Simulation summary

Ti₄CoCu₈Al₃ (P4/mmm); HSE (remark: doubtful: the cells may be in different spin or electronic states, so their differences needn't come from the stated change); net magnetic moment μ 0.36 μ_B/atom
V₄Mo₃Fe (P4/mmm); r²SCAN; net magnetic moment μ 0.00 μ_B/atom